First-principles data

PBEsol gives BiCu₂NdO₂Se₂ (P4mm) a unit-cell volume (Z = 1) of 133.6 Å³ and a volume per atom of 16.70 Å³.
LDA predicts that CNVZr₂ (C2) has a unit-cell volume of 254.0 Å³, a number of formula units Z of 4 and a volume per atom of 12.70 Å³.